First-principles data

When BN in Fmm2 (under 4 GPa) is calculated with r2SCAN meta-GGA, the orientationally averaged effective hole mass (harmonic average) is 0.908 mₑ.